{"formula": "Ru3V", "sg": "I4/mmm", "xc": "optPBE-vdW", "conventional cell volume (Z = 2) [Å³]": 110.7, "volume per atom [Å³]": 13.84}
{"formula": "PuLi7O6", "sg": "R3", "xc": "r2SCAN+U", "conventional cell volume (hexagonal axes, Z = 3) [Å³]": 421.3}
{"formula": "SnHf2", "sg": "I4/mcm", "xc": "DFT-PBEsol", "conventional cell volume (12 atoms) [Å³]": 258.2}
{"formula": "InBaAsS", "sg": "Cmc2_1", "xc": "DFT-r2SCAN", "conventional cell volume (16 atoms) [Å³]": 479.4}
{"formula": "Mg2FeNiF8", "sg": "Immm", "xc": "SevenNet-l3i5 (machine-learned potential)", "conventional cell volume [Å³]": 281.6, "number of atoms in the cell": 24}
{"formula": "Ni12PdFe3", "sg": "P4/mmm", "xc": "DFT-PBEsol", "conventional cell volume (16 atoms) [Å³]": 173.2}
{"formula": "LiBiO2(OH)2", "sg": "P21/c", "xc": "r2SCAN+D4", "conventional cell volume [Å³]": 311.7, "number of atoms in the cell": 32}
{"formula": "Pd2InSb", "sg": "P4/mmm", "xc": "PET-OMat-S (machine-learned potential)", "conventional cell volume [Å³]": 75.71, "number of atoms in the cell": 4}
{"formula": "AlGaCuHf", "sg": "Pmmm", "xc": "DFT-r2SCAN", "conventional cell volume (4 atoms) [Å³]": 62.76}
{"formula": "Pt2PdB2", "sg": "Cc", "xc": "DFT-r2SCAN", "conventional cell volume [Å³]": 244.4, "number of formula units Z": 4}
{"formula": "FeCo", "sg": "R-3m", "xc": "DFT-r2SCAN", "conventional cell volume (hexagonal axes, Z = 3) [Å³]": 68.56}
{"formula": "AlBiO3", "sg": "R-3c", "xc": "DFT (LDA)", "conventional cell volume (hexagonal axes, 30 atoms) [Å³]": 314.4}
{"formula": "CaPb2NAs", "sg": "P4/mmm", "xc": "DFT-r2SCAN", "conventional cell volume [Å³]": 117.5, "number of atoms in the cell": 5}
{"formula": "ScZr3O", "sg": "Pm-3m", "xc": "DFT-r2SCAN", "conventional cell volume [Å³]": 94.20, "number of formula units Z": 1, "volume per atom [Å³]": 18.84}
{"formula": "CuCsF6", "sg": "R-3", "xc": "r2SCAN+rVV10+SOC", "conventional cell volume (hexagonal axes, 24 atoms) [Å³]": 372.2}
{"formula": "Nb2TaVGe4Sb4", "sg": "I4mm", "xc": "DFT-r2SCAN", "conventional cell volume (Z = 2) [Å³]": 448.7}
{"formula": "PtSiP", "sg": "P21/c", "xc": "DFT-r2SCAN", "conventional cell volume (12 atoms) [Å³]": 194.0}
{"formula": "ZrNbC2", "sg": "P4/nmm", "xc": "DFT-PBEsol", "conventional cell volume (8 atoms) [Å³]": 94.61, "volume per atom [Å³]": 11.83}
{"formula": "CaCuSb2", "sg": "P4/nmm", "xc": "DFT-PBEsol", "conventional cell volume [Å³]": 183.5, "number of atoms in the cell": 8}
{"formula": "ordered Mg0.5Zn0.5O", "sg": "I4_1/amd", "xc": "DFT-r2SCAN", "conventional cell volume (16 atoms) [Å³]": 152.2}
{"formula": "Ru2LaAlGe2", "sg": "P4mm", "xc": "DFT-HSE06", "conventional cell volume (6 atoms) [Å³]": 116.2, "volume per atom [Å³]": 19.37}
{"formula": "MnCdSe2", "sg": "I-42d", "xc": "DFT-PBE", "conventional cell volume (Z = 4) [Å³]": 433.4, "volume per atom [Å³]": 27.09}
{"formula": "Au4TiMg", "sg": "Cmmm", "xc": "MS-PBEl", "conventional cell volume [Å³]": 201.6, "number of atoms in the cell": 12}
{"formula": "PdCo4Fe", "sg": "P3m1", "xc": "DFT-HSE06", "conventional cell volume [Å³]": 76.71, "number of atoms in the cell": 6}
{"formula": "Ag2CaTe2", "sg": "P-3m1", "xc": "WC", "conventional cell volume [Å³]": 131.4, "number of atoms in the cell": 5}
{"formula": "CdCN2", "sg": "C2/m", "xc": "rVV10", "conventional cell volume [Å³]": 109.0, "number of formula units Z": 2, "volume per atom [Å³]": 13.62}
{"formula": "Pd4W", "sg": "I4/mmm", "xc": "DFT-HSE06", "conventional cell volume [Å³]": 149.6, "number of atoms in the cell": 10}
{"formula": "Ag2TlAsO4", "sg": "I-42m", "xc": "SevenNet-l3i5 (machine-learned potential)", "conventional cell volume [Å³]": 269.0, "number of atoms in the cell": 16}
{"formula": "Sc6Mg5Ge", "sg": "Cmmm", "xc": "DFT-r2SCAN", "conventional cell volume [Å³]": 531.1, "number of formula units Z": 2, "volume per atom [Å³]": 22.13}
{"formula": "CsICl2", "sg": "R-3m", "xc": "r2SCAN+rVV10", "conventional cell volume (hexagonal axes) [Å³]": 411.4, "number of atoms in the cell": 12}
{"formula": "Ca5Ir9B2Sb2", "sg": "P-6m2", "xc": "DFT-PBE", "conventional cell volume (Z = 1) [Å³]": 314.5}
{"formula": "SnNiHf half-Heusler", "xc": "DFT-PBEsol", "conventional cell volume (12 atoms) [Å³]": 219.8}